Calculated properties

Y2AgGa [Amm2]
functional: r2SCAN
cell volume: 193.6 Å³
number of atoms in the cell: 8

intermetallic Sc3Zn2In [P4/mmm]
functional: r²SCAN+SOC
cell volume: 118.3 Å³
number of atoms in the cell: 6
volume per atom: 19.71 Å³

ordered Cd0.5Hg0.5Te [P-4m2]
functional: PET-OMat-S (machine-learned potential)
cell volume (4 atoms): 146.8 Å³

ordered AlAs0.5Sb0.5 [P-4m2]
functional: PET-MAD-S 1.6+D3(BJ) (machine-learned potential)
cell volume: 102.9 Å³
number of atoms in the cell: 4

Cr3VO6 [R-3]
functional: r²SCAN+U
cell volume (hexagonal axes, 60 atoms): 589.2 Å³

silver copper nickel germanide (Ag4CuNiGe2) [Pmm2]
functional: PBE
cell volume: 128.7 Å³
number of formula units Z: 1

platinum silicide (PtSi) [P213]
functional: PBE
cell volume (Z = 4): 121.4 Å³

tetragonal TiBaO3
functional: PBE
cell volume: 66.63 Å³
number of formula units Z: 1
volume per atom: 13.33 Å³

ScSI [Pmmn]
functional: PBE0
cell volume (6 atoms): 197.6 Å³

Pb5STe4 [Imm2]
functional: MACE-MPA-0 (machine-learned potential)
cell volume: 684.9 Å³
number of formula units Z: 2
volume per atom: 34.25 Å³

barium lanthanum bismuth oxide (Ba2LaBiO6) [C2/m]
functional: r2SCAN
cell volume (20 atoms): 341.0 Å³

Mg3BN3 [P4/mmm]
functional: HSE06
cell volume: 74.36 Å³
number of formula units Z: 1

α-MnNaO2
functional: r²SCAN+U
cell volume (Z = 2): 86.32 Å³

intermetallic NdW2Fe10 [Immm]
functional: PBE
cell volume: 352.6 Å³
number of formula units Z: 2

intermetallic TaW [Cmmm]
functional: SCAN
cell volume (4 atoms): 65.42 Å³

zinc telluride (ZnTe) [P63mc]
functional: PET-OMat-S+D3(BJ) (machine-learned potential)
cell volume (Z = 4): 225.7 Å³
volume per atom: 28.21 Å³

intermetallic MgPd [P4/mmm]
functional: r2SCAN
cell volume (Z = 1): 31.34 Å³

gallium scandium nitride (GaSc2N3) [Amm2]
functional: PET-MAD-S 1.6 (machine-learned potential)
cell volume (Z = 4): 302.0 Å³

rhenium germanide (Re3Ge) [Pm-3n]
functional: PBEsol
cell volume: 116.4 Å³
number of formula units Z: 2
volume per atom: 14.55 Å³

In2TeSe [Cm]
functional: PET-OMat-S+D3(BJ) (machine-learned potential)
cell volume: 517.5 Å³
number of formula units Z: 4

rutile SnO2 [P42/mnm]
functional: MACE-MPA-0 (machine-learned potential)
cell volume (Z = 2): 75.20 Å³
volume per atom: 12.53 Å³

GeSeS [P2/m]
functional: r²SCAN+D3(BJ)
cell volume: 128.1 Å³
number of formula units Z: 2
volume per atom: 21.36 Å³

FeCo5Al6 [Cmmm]
functional: r2SCAN
cell volume: 270.5 Å³
number of atoms in the cell: 24

Mn2O3F [Amm2]
functional: r²SCAN+rVV10
cell volume: 120.8 Å³
number of atoms in the cell: 12
volume per atom: 10.07 Å³